Formula & Space group & Theory & Volume of the unit cell (4 atoms) [Å³] \\
\hline
AlAu$_{3}$ & P$\bar{6}$m2, no. 187 & WC & 67.72 \\